| Compound | Symmetry | Functional | Density of states within about 0.4 eV of the Fermi level [states/eV per atom] | Spin polarisation near the Fermi level [%] | Largest spin moment on one atom [μB] |
|---|---|---|---|---|---|
| CoPd$_{2}$Al$_{3}$ | P4/mmm | GGA-PBEsol | 0.411 | 7.03 | 0.422 |